Simulation summary

Zn2GeO4 in I-42d by DFT (r2SCAN) -> unit-cell volume 337.1 Å³, number of atoms in the cell 28